First-principles data

formula & symmetry & system & theory & remark & result & experimental value \\
\hline
In$_2$Ca & P6$_3$/mmc, no. 194 & (11$\bar{2}$0) in-plane biaxial strain of +3% & DFT-r2SCAN & - & lattice constant a 4.995 Å; cell length c 8.046 Å; density ρ 5.277 g/cm3; mean nearest-neighbour distance 3.051 Å; shortest Ca–neighbor distance in the first coordination shell 3.264 Å; maximum first-shell Ca–neighbour separation r$_{max}$ 4.024 Å & unstrained In2Ca (In2Ca type, P63/mmc): a = 4.9, c = 7.75 Å \\
Ca$_2$Mg(PO$_4$)$_2$·2H$_2$O & P$\bar{1}$, no. 2 & - & DFT-r2SCAN & - & electric field gradient (EFG) V$_{zz}$ at calcium nuclei 2.52 ×10²¹ V/m²; Ca quadrupolar asymmetry parameter η$_Q$ 0.66; unsigned quadrupole coupling constant (QCC) of Ca 2.49 MHz; frequency of the uppermost Ca NQR line 0.509 MHz; electric field gradient (EFG) V$_{zz}$ at magnesium nuclei -1.67 ×10²¹ V/m²; Mg quadrupolar asymmetry parameter η$_Q$ 0.38 & - \\
Nb$_3$SbP$_6$O$_{24}$ & R3, no. 146 & - & DFT-r2SCAN & - & energy above the convex hull 0.0 meV atom⁻¹; cohesive energy (E$_{coh}$) 5.72 eV/atom; density ρ 3.27 g/cm3; ΔH$_f$ (incl. SOC) -2.474 eV/atom & - \\
SnSrS$_3$ & Pnma, no. 62 & - & DFT-r2SCAN & - & mean atoms-in-molecules (AIM) basin volume for Sr 18.5 Å3; mean atoms-in-molecules (AIM) basin volume for Sn 14.8 Å3; mean atoms-in-molecules (AIM) basin volume for S 27.2 Å3 & - \\
LuKPo$_2$ & R$\bar{3}$m, no. 166 & - & DFT-HSE06 & - & theoretical minimum direct energy gap 2.16 eV; theoretical E$_{gap}$ with SO coupling 0.82 eV; theoretical minimum direct band gap with spin-orbit coupling 1.25 eV & - \\
Li$_2$CsCl$_3$ & Pbcn, no. 60 & - & r2SCAN+rVV10 & - & energy above the convex hull 1 meV atom⁻¹; cohesive energy (E$_{coh}$) 3.52 eV/atom; density ρ 2.78 g/cm3 & - \\
NpPb$_2$Tl$_2$O$_6$ & C2/m, no. 12 & - & DFT-r2SCAN & - & average electron effective mass 1.20 m₀ & - \\
Be$_5$CaP$_4$ & P6$_3$mc, no. 186 & (10$\bar{1}$1) slab & DFT-r2SCAN & may be polar & surface energy γ 0.74 J/m^2 & - \\
RbSiSe$_3$ & P$\bar{1}$, no. 2 & - & r2SCAN+rVV10 & - & electric field gradient (EFG) V$_{zz}$ at rubidium nuclei 1.90 ×10²¹ V/m²; Rb quadrupolar asymmetry parameter η$_Q$ 0.56; unsigned quadrupole coupling constant (QCC) of Rb 6.14 MHz; frequency of the uppermost Rb NQR line 3.23 MHz; electric field gradient (EFG) V$_{zz}$ at silicon nuclei -3.05 ×10²¹ V/m²; Si quadrupolar asymmetry parameter η$_Q$ 0.34 & - \\
Bi$_2$Se$_3$ (bismuth selenide) & P$\bar{3}$m1, no. 164 & - & r2SCAN+rVV10 & - & Bi RMS displacement per axis at 298 K 0.112 Å; Se RMS displacement per axis at 298 K 0.106 Å & - \\
kesterite-type copper zinc germanium sulfide & - & - & r2SCAN+SOC & The undoped crystal's own electrons and holes change the coefficient by 10 μV/K or more up to 10¹⁸ per cm³ at 900 K, and the second set's often at heavier doping and lower temperature too. Those values hang on the gap, and on giving electrons and holes the same relaxation time. r2SCAN usually makes a gap too narrow. HSE06 gives these bands a gap of 1.91 eV & S$_{undoped}$(600 K) -498 uV/K; S$_{undoped}$(900 K) -290 uV/K & - \\
Ga$_2$Zn$_3$V$_8$TaC$_4$ & P$\bar{6}$m2, no. 187 & partner: Cu(111) & r2SCAN+rVV10 & - & adhesion energy per unit area on Cu(111) calculated with r2SCAN+rVV10 4.21 J/m^2; wetting ratio W$_{ad}$/2γ with Cu(111) (r²SCAN+rVV10) 1.13 & - \\